Computed values

Formula & Symmetry & Theory & Result \\
\hline
LaSc$_3$Se$_6$ & P2$_1$/m, No. 11 & r2SCAN meta-GGA & E$_{hull}$ 36 meV atom⁻¹; atomization energy per atom 5.16 eV per atom; density 5.11 g/cm³ \\
MnSnF$_4$ & C2/c, No. 15 & r2SCAN+U & E$_{hull}$ 94 meV atom⁻¹; density 4.71 g/cm³; ΔE$_f$ with SOC -2.585 eV per atom \\
KCa$_3$RhO$_6$ & R-3c, No. 167 & r2SCAN meta-GGA & E$_{hull}$ 72 meV atom⁻¹; atomization energy per atom 4.90 eV per atom; density 4.13 g/cm³ \\
Ca$_3$MgTe$_4$ & Cmmm, No. 65 & r2SCAN+rVV10 & E$_{hull}$ 30 meV atom⁻¹; atomization energy per atom 3.98 eV per atom; density 4.46 g/cm³; ΔE$_f$ with SOC -1.663 eV per atom \\